Simulation summary

compound, symmetry, method, computed EP at the smallest direct gap [eV]
Cu4Ge2HI4Br, No. 156, r²SCAN, 0.06
Te2Se, No. 186, r²SCAN, 1.90